{"compound": "Y2Sc3S6", "space_group": "No. 12", "method": "DFT-r2SCAN", "real relative permittivity (n² − k²) at 633 nm": -0.41, "imaginary part of the dielectric constant at a wavelength of 633 nm": 1.9}
{"compound": "Ti6AlBi2", "space_group": "No. 189", "method": "DFT-r2SCAN", "average Bader volume per Ti atom [Å^3]": 14.0, "average Bader volume per Al atom [Å^3]": 23.0, "average Bader volume per Bi atom [Å^3]": 32.8}
{"compound": "wurtzite-stannite Cu2HgSiS4", "system": "Mo atom occupying a Si lattice site, 1 in 4", "method": "DD-r²SCANH", "calculated largest energy gap near the Fermi level [eV]": 1.264, "calculated energy of the lowest unoccupied state relative to the highest occupied state [eV]": 1.264, "net spin magnetic moment per cell [Bohr magnetons]": 2, "maximum site-projected spin moment [Bohr magnetons]": 1.295}
{"compound": "Li2CdSnS4", "space_group": "No. 121", "system": "-1.5% biaxial strain in the (001) plane", "method": "DFT-r2SCAN", "remark": "without LO-TO splitting", "highest Γ-point phonon frequency [1/cm]": 374}